DFT results

Compound & Symmetry & Method & Remark & Formation energy [eV per atom] \\
\hline
tetragonal Mg$_{2}$KAlTe$_{4}$ & I-42m & SevenNet-0 (machine-learned potential) & doubtful: it relaxed to a cell whose proportions differ from the given one's by over 8% & -0.80 \\
rhombohedral Cu$_{7}$In$_{6}$ & R-3m & r2SCAN+D3(BJ)-ATM & - & 0.04 \\
monoclinic Y$_{2}$Sc$_{4}$SiS$_{5}$ & C2/m & DFT (r2SCAN) & - & -1.95 \\
Na2AuSb & Cmcm & r2SCAN+rVV10 & - & -0.51 \\
orthorhombic MgNi$_{2}$P & Pnma & DFT (r2SCAN) & - & -0.58 \\
Cu2CdSiSe2Te2 & C2 & DFT (PBEsol) & - & -0.24 \\
rhombohedral Y$_{3}$Co$_{7}$Al$_{2}$ & R-3m & DFT (r2SCAN) & - & -0.23 \\
rhombohedral barium hexafluoronickelate(IV) & R-3m & r2SCAN+U & - & -2.66 \\
NiRh2Pt & I-4m2 & DFT (r2SCAN) & - & -0.04 \\
Y3Ta2N6 & I4/mmm & DFT (r2SCAN) & - & -1.59 \\
orthorhombic barium tetraborate & Pmn2$_{1}$ & DFT (r2SCAN) & - & -2.81 \\
monoclinic Tl$_{3}$Pb$_{2}$PuTe$_{6}$ & C2/m & r2SCAN+rVV10 & - & -0.57 \\